DFT results

When ZnInAlTe4 (I-4, no. 82) is calculated with r2SCAN meta-GGA, the volume of the unit cell is 460.4 Å³, the number of atoms in the cell is 14 and the volume per atom is 32.89 Å³. When K2Al2SO3 (R-3m, no. 166) is calculated with SevenNet-0 (machine-learned potential), the volume of the unit cell (hexagonal axes) is 482.1 Å³ and the number of formula units Z is 3. We ran r2SCAN+rVV10 on SmPtGeBr7 (C2/m) and found that its volume of the unit cell (40 atoms) is 1156 Å³. We ran HSE06 hybrid DFT on Ga5AlN4As2 (P3m1) and found that its volume of the unit cell is 174.3 Å³, its number of formula units Z is 1 and its volume per atom is 14.52 Å³. When Na2IBr (P4/mmm, no. 123) is calculated with PET-OMat-S (machine-learned potential), the volume of the unit cell (4 atoms) is 126.0 Å³. We ran r2SCAN meta-GGA on Rb2Os3O5Cl7 (C2/c, no. 15) and found that its volume of the unit cell (68 atoms) is 1442 Å³. When Sm3Ta2N6 (I4/mmm, no. 139) is calculated with r2SCAN meta-GGA, the volume of the unit cell (Z = 2) is 314.2 Å³. When CsNa2Au3Bi2 (P-3m1) is calculated with r2SCAN+rVV10, the volume of the unit cell (Z = 1) is 246.5 Å³ and the volume per atom is 30.81 Å³. When Pb2SnSe3 (P-3m1, no. 164) is calculated with DFT (PBEsol), the volume of the unit cell (6 atoms) is 170.5 Å³. We ran DFT (PBEsol) on Y4Au2InGa (C2/m, no. 12) and found that its volume of the unit cell is 372.0 Å³ and its number of formula units Z is 2. When Ta5As4 (I4/m, no. 87) is calculated with DFT (PBEsol), the volume of the unit cell is 324.7 Å³ and the number of atoms in the cell is 18. We ran r2SCAN meta-GGA on Co5Pt4 (Fm-3m, no. 225) and found that its volume of the unit cell (Z = 12) is 1419 Å³. When ZrSSe (C2/m, no. 12) is calculated with GFN1-xTB (tight binding) (remark: doubtful: it relaxed to a cell whose proportions differ from the given one's by over 8%), the volume of the unit cell is 277.4 Å³ and the number of formula units Z is 4. When In5NP3As (Imm2, no. 44) is calculated with r2SCAN meta-GGA, the volume of the unit cell (Z = 2) is 476.9 Å³ and the volume per atom is 23.84 Å³. We ran r2SCANh on In2GeS (I-42d, no. 122) and found that its volume of the unit cell (Z = 4) is 441.1 Å³ and its volume per atom is 27.57 Å³. When K2AgCuF6 (P4/mmm, no. 123) is calculated with r2SCAN meta-GGA, the volume of the unit cell is 148.1 Å³ and the number of atoms in the cell is 10. We ran r2SCAN+rVV10 on Sr2GeTe2S2 (P21/m, no. 11) and found that its volume of the unit cell (14 atoms) is 402.1 Å³. We ran PET-MAD-S 1.6 (machine-learned potential) on PbSiGe2 (R3m, no. 160) and found that its volume of the unit cell (hexagonal axes) is 317.3 Å³ and its number of atoms in the cell is 12. When HfPt2 (Cmcm) is calculated with r2SCAN meta-GGA, the volume of the unit cell (Z = 4) is 206.2 Å³. We ran r2SCAN meta-GGA on Ce2Co15Ga2 (R-3m, no. 166) and found that its volume of the unit cell (hexagonal axes) is 742.7 Å³ and its number of atoms in the cell is 57. When ZrTiTa2Nb4Ge4 (I4mm, no. 107) is calculated with r2SCAN-L, the volume of the unit cell is 419.8 Å³ and the number of formula units Z is 2. When WO3 (tungstia) (P63cm, no. 185) is calculated with HSE06 hybrid DFT, the volume of the unit cell (24 atoms) is 360.2 Å³. When Zr5Cd4 (P4/mmm, no. 123) is calculated with DFT (PBEsol), the volume of the unit cell (18 atoms) is 374.2 Å³ and the volume per atom is 20.79 Å³. We ran r2SCAN meta-GGA on Gd16O25 (R3, no. 146) and found that its volume of the unit cell (hexagonal axes, 123 atoms) is 1898 Å³. When Sn7Ge3Si2 (P3m1, no. 156) is calculated with optPBE-vdW, the volume of the unit cell (Z = 1) is 369.5 Å³ and the volume per atom is 30.79 Å³. When TiRh2Sn2 (P-3m1) is calculated with r2SCAN meta-GGA, the volume of the unit cell (5 atoms) is 91.30 Å³. When NaLiTiTeO6 (R3, no. 146) is calculated with DFT (PBEsol), the volume of the unit cell (hexagonal axes, Z = 3) is 356.8 Å³ and the volume per atom is 11.89 Å³. We ran MACE-MPA-0 (machine-learned potential) on Mn4HgSeTe4 (I-4) (remark: not the ground state) and found that its volume of the unit cell is 642.4 Å³ and its number of formula units Z is 2. When NaCaYF6 (P3, no. 143) is calculated with HSE06 hybrid DFT, the volume of the unit cell is 110.6 Å³ and the number of atoms in the cell is 9. When KCdCl2Br (P4/mmm, no. 123) is calculated with DFT (PBEsol), the volume of the unit cell is 144.4 Å³ and the number of atoms in the cell is 5. When IrGe (Pnma, no. 62) is calculated with r2SCAN meta-GGA, the volume of the unit cell is 125.3 Å³ and the number of formula units Z is 4. We ran rigid-ion Morse (force field) on GeSiO4 (P312) (remark: doubtful) and found that its volume of the unit cell is 226.3 Å³ and its number of formula units Z is 2.